We ran r2SCAN on the (001) surface plane of orthorhombic Zr3S (space group Cmcm) (Zr termination above Zr) and found that its electron work function is 3.65 eV.
When YNi3Zn2 (space group P6/mmm) is calculated with LDA, the atomic volume is 13.7 Å³/atom.
When monoclinic aluminum vanadate (space group P2/c) is calculated with r2SCAN, the atomic volume is 9.1 Å³/atom.
We ran r2SCAN on SrNiSiN (space group P4/nmm) and found that its CIE L* is 65, its a* (CIELAB colour) is -2, its b* is 11 and its colour coordinate C* (CIELAB) is 11.
When hexagonal Sc6CoSe2 (space group P-62m) is calculated with r2SCAN, the elastic constant C11 is 132 GPa, the elastic constant C12 is 63.8 GPa, the elastic constant C13 is 47.6 GPa, the elastic constant C33 is 126 GPa and the elastic constant C44 is 61.1 GPa.
We ran r2SCAN on NiPdCuSb (space group F-43m) and found that its electron occupation of the 3d subshell per nickel atom is 9.0, its Ni 3d-band center vs. E_F (occupied states) is -1.68 eV, its electron occupation of the 4d subshell per palladium atom is 9.4, its Pd 4d-band center vs. E_F (occupied states) is -3.84 eV, its electron occupation of the 3d subshell per copper atom is 9.8 and its Cu 3d-band center vs. E_F (occupied states) is -2.84 eV.
When a-W3BN is calculated with r2SCAN (remark: a learned potential made the glass; this method failed its lab check), the thermal conductivity (electron + phonon) at 600 K is 7.94 W/mK.
We ran HSE06 + SOC on the interface of GaAs with AlGaAs (Al fraction 0.5625) (substrate: GaAs(001)) and found that its conduction band offset of Al0.5625Ga0.4375As with respect to GaAs is 0.324 eV, its valence band offset of GaAs with respect to Al0.5625Ga0.4375As is 0.328 eV, its calculated band gap of GaAs is 1.30 eV and its calculated band gap of Al0.5625Ga0.4375As is 1.96 eV.
We ran r2SCAN on tetragonal Lu2Cu2In (space group P4/mbm) and found that its absorptive part of the interband relative permittivity at 3 eV is 11 and its absorptive part of the interband relative permittivity at 5 eV is 6.0.
When trigonal bismuth tellurobromide (space group P3m1) is calculated with r²SCAN+rVV10, the energy offset between the first and second valence bands is 0.56 eV.
We ran r2SCAN on trigonal Ta2Rh3Zn (space group P-3m1) and found that its mean net atomic charge of Ta from Bader analysis is 1.33 e, its mean net atomic charge of Rh from Bader analysis is -1.00 e and its mean net atomic charge of Zn from Bader analysis is 0.34 e.
When LiAl(PO4)F (space group P-1) is calculated with r2SCAN, the hole effective mass at 9° from the b axis is 2.1 m0, the effective hole mass 16° away from the [101] direction is 12 m0 and the effective hole mass 13° away from the [10−1] direction is 23 m0.
When orthorhombic Mg3La3CuAu2Zn3 (space group Imm2) is calculated with r2SCAN, the ρ is 7.188 g/cm^3, the average nearest-neighbor distance ⟨d_NN⟩ is 3.029 Å, the lattice parameter along the a axis is 4.984 Å, the unit-cell parameter b is 15.02 Å, the cell length c is 7.057 Å and the average distance from Cu to its 8 nearest neighbors is 3.036 Å.
When AgNi2AlO4 (space group I-42m) (+2.4% biaxial strain in the (110) plane, other dimensions held) is calculated with r2SCAN, the lowest q = 0 optical phonon frequency ν_opt (minus sign if imaginary) is 68.75 cm-1.
We ran r2SCAN on tetragonal CmOCl (space group P4/nmm) and found that its electron effective mass in the ab plane is 1.1 m0.
We ran r²SCAN+rVV10 on monoclinic phosphorus pentachloride (space group C2/m) and found that its mean net atomic charge of P from Bader analysis is 2.63 e and its mean net atomic charge of Cl from Bader analysis is -0.53 e.
We ran r2SCAN on tetragonal IrPt3 (space group P4/nmm) and found that its bulk modulus B is 294 GPa.
We ran r2SCAN on tetragonal LiAg (space group I4_1/amd) and found that its energy width ΔE of the hyperbolic window is 0.00 eV and its ⟨ε_2^inter⟩ (800–2500 nm) is 30.
When monoclinic Li2Sc2NpS6 (space group C2/m) is calculated with r2SCAN, the calculated bandgap energy is 1.43 eV.
We ran r2SCAN on CuMnCr4S8 (space group F-43m) and found that its atomic volume is 17.7 Å³/atom.
When kolbeckite (ScPO4·2H2O) is calculated with r2SCAN, the electron effective mass at 2° from the a axis is 4.5 m0, the b-axis electron effective mass is 16 m0 and the m_e* (2° from c*) is 19 m0.
We ran r2SCAN on monoclinic NaAgGa2O4 (space group P2_1) (no spin) and found that its calculated smallest direct gap is 1.53 eV.
We ran r²SCAN+D3(BJ)+SOC on trigonal ScSiTe3 (space group P-31m) and found that its calculated E_g (direct) is 1.050 eV.
We ran HSE06 on Ca4(CN2)N2 (space group P-1) and found that its atomic volume is 16.0 Å³/atom.